Calculated properties

AlGaN (Al fraction 0.875)/AlGaN (Al fraction 0.6875) heterostructure on AlN(0001) by HSE06 + SOC → CBM of Al₀.₆₈₇₅Ga₀.₃₁₂₅N relative to Al₀.₈₇₅Ga₀.₁₂₅N -0.313 eV, theoretical band gap of Al₀.₈₇₅Ga₀.₁₂₅N 5.327 eV, theoretical band gap of Al₀.₆₈₇₅Ga₀.₃₁₂₅N 4.797 eV
Li₂ZnSnO₄ (Pc, no. 7) by DFT-r2SCAN → E_hull 69 meV/atom, E_coh 4.29 eV/atom, calculated density 4.62 g/cm^3, formation energy per atom including spin-orbit coupling -1.883 eV/atom
V2Se (P4/nmm) by r2SCAN+rVV10 → calculated density 6.30 g/cm^3, formation energy ΔE_cp relative to the most competing phases 172 meV/atom, E_coh 4.73 eV/atom, density of states at the Fermi level 0.51 per eV per atom
AgHS (Aem2), sheet, 1 layer by r2SCAN+D3(BJ) → theoretical minimum direct band gap 2.602 eV
In₃Ga₃SSe₅ (Cm, no. 8), ultrathin sheet, number of layers: 2 by r2SCAN+rVV10 → cleavage energy E_cl 0.3 J/m^2
6H-SiC(0001̄) with a HfOs overlayer by r2SCAN with HSE06 band edges (remark: this method failed its lab check) → n-type Schottky barrier height 2.03 eV, p-type Schottky barrier height 0.88 eV
InGeGaTe₃ (I4mm, no. 107), +2% equibiaxial strain in (100) by DFT-r2SCAN → strain energy 4.032 meV/atom, half-trace of the in-plane stress tensor (compression negative) 1.229 GPa
ZnNiFe4O8 (R3m) by r2SCAN+U → magnitude of the Ni quadrupole coupling constant 4.30 MHz, highest pure quadrupole resonance frequency of nickel 2.15 MHz
Ti5NbRu4 (P4/mmm) by DFT-r2SCAN → bulk modulus B_0 202 GPa
Pb₂La₄I₃ (P3̄m1, no. 164) by r2SCAN with the coupling to phonons → γ (r2SCAN) 7.10 mJ/(mol K²)
zircon-type ZrSiO₄, In hopping between interstitial positions, triply positive by DFT-r2SCAN → migration barrier E_m in the [0 0 1] direction 0.32 eV, three-dimensional diffusion barrier (upper limit) 1.67 eV
FeV₃O₈ (Cm, no. 8) by r2SCAN+U → density of states effective mass for electrons 24 m_e, effective density of states for electrons at room temperature 2.9e+21 cm⁻³, energy separation to the next conduction band of the same spin 0.12 eV, effective mass of holes 11 m_e, hole density-of-states effective mass 11 m_e, N_V (300 K) 8.9e+20 cm⁻³